Calculated properties

Ruddlesden-Popper Sr2MnO4
functional: DFT-HSE06
remark: not the ground state
volume of the unit cell (Z = 2): 178.2 Å³
volume per atom: 12.73 Å³

zinc blende magnesium telluride
functional: DFT-r2SCAN
volume of the unit cell: 270.6 Å³
number of formula units Z: 4

A15 V3Pb (space group Pm-3n)
functional: DFT-HSE06
volume of the unit cell (Z = 2): 122.3 Å³

cubic palladium diselenide
functional: DFT-r2SCAN
volume of the unit cell (12 atoms): 242.5 Å³

intermetallic CrCu4In (space group F-43m, no. 216)
functional: PET-OMat-S (machine-learned potential)
volume of the unit cell (24 atoms): 337.2 Å³

Cd5S4Te (space group I-4m2, no. 119)
functional: Stillinger-Weber (force field)
volume of the unit cell: 529.4 Å³
number of formula units Z: 2

intermetallic Ca2Rh3Ga5 (space group Ibam, no. 72)
functional: DFT-r2SCAN
volume of the unit cell (Z = 4): 718.8 Å³
volume per atom: 17.97 Å³

lithium potassium silver oxide LiK2AgO2 (space group I4/mmm, no. 139)
functional: PET-OMat-S (machine-learned potential)
volume of the unit cell: 245.8 Å³
number of atoms in the cell: 12
volume per atom: 20.48 Å³

intermetallic Sc2W (space group Fd-3m, no. 227)
functional: DFT-r2SCAN
volume of the unit cell: 2012 Å³
number of atoms in the cell: 96

KNa(CN)2 (space group R-3m, no. 166)
functional: r2SCAN+rVV10
volume of the unit cell (hexagonal axes, 18 atoms): 340.6 Å³
volume per atom: 18.92 Å³

lithium nitride LiN (space group I-4m2, no. 119)
functional: DFT-r2SCAN
volume of the unit cell: 154.1 Å³
number of formula units Z: 8

Sc4InSeS2 (space group P2/m, no. 10)
functional: SevenNet-l3i5 (machine-learned potential)
volume of the unit cell: 162.1 Å³
number of atoms in the cell: 8

Sn3CoNi12 (space group P4/mmm)
functional: SevenNet-0 (machine-learned potential)
volume of the unit cell (Z = 1): 198.6 Å³

nickel titanium sulfide Ni5TiS2 (space group I4/mmm, no. 139)
functional: r2SCAN+rVV10
volume of the unit cell: 217.0 Å³
number of atoms in the cell: 16

aurous iodide (space group Cmcm, no. 63)
functional: PET-MAD-S 1.6 (machine-learned potential)
volume of the unit cell (Z = 4): 232.3 Å³

AgGeSiAs2P (space group P1, no. 1)
functional: SG4
volume of the unit cell: 129.3 Å³
number of formula units Z: 1
volume per atom: 21.55 Å³

magnesium zinc oxide MgZnO2 (space group Cm, no. 8)
functional: DFT-r2SCAN
volume of the unit cell: 283.7 Å³
number of formula units Z: 6

rhodium titanium sulfide RhTiS3 (space group P1, no. 1)
functional: r2SCAN+rVV10
volume of the unit cell: 337.0 Å³
number of atoms in the cell: 20

Mg2PbSnTe4 (space group P2/m)
functional: DFT-r2SCAN
volume of the unit cell (Z = 1): 241.0 Å³

zirconium platinum silicide ZrPtSi2 (space group Pmn21, no. 31)
functional: MACE-MPA-0 (machine-learned potential)
volume of the unit cell: 125.7 Å³
number of formula units Z: 2
volume per atom: 15.72 Å³

thallium tetrafluoroaluminate (space group P4/mmm, no. 123)
functional: DFT-r2SCAN
volume of the unit cell (6 atoms): 84.18 Å³
volume per atom: 14.03 Å³

zinc-blende GaSb (space group F-43m)
functional: SCAN
volume of the unit cell: 227.7 Å³
number of formula units Z: 4

palladium indium silicide Pd2InSi (space group P21/m, no. 11)
functional: DFT-r2SCAN
volume of the unit cell: 137.0 Å³
number of atoms in the cell: 8
volume per atom: 17.12 Å³

Ag5Hg (space group P3m1)
functional: PET-OMAD-S (machine-learned potential)
volume of the unit cell: 208.7 Å³
number of formula units Z: 2

lead bismuth oxide PbBi2O6 (space group P-31m, no. 162)
functional: DFT-HSE06
volume of the unit cell (Z = 1): 144.5 Å³
volume per atom: 16.06 Å³

CeCd(PO4)2 (space group I-4m2, no. 119)
functional: DFT-r2SCAN
volume of the unit cell: 294.0 Å³
number of formula units Z: 2

nickel beryllium silicide Ni3BeSi2 (space group Pnma, no. 62)
functional: DFT-r2SCAN
volume of the unit cell: 262.6 Å³
number of formula units Z: 4
volume per atom: 10.94 Å³

NiSnTeO6 (space group P-31c, no. 163)
functional: r2SCAN+U
volume of the unit cell (18 atoms): 198.2 Å³

Sc2MgC (space group P3m1)
functional: DFT-r2SCAN
volume of the unit cell: 232.8 Å³
number of formula units Z: 3

MgLi2SnSSe3 (space group Cm)
functional: PET-OMat-S (machine-learned potential)
volume of the unit cell: 403.7 Å³
number of atoms in the cell: 16

intermetallic Hf2W3Pt (space group R-3m, no. 166)
functional: DFT-HSE06
volume of the unit cell (hexagonal axes, Z = 3): 320.6 Å³

potassium iridium carbide K2IrC2 (space group P-3m1, no. 164)
functional: r2SCAN+rVV10
volume of the unit cell (Z = 1): 119.5 Å³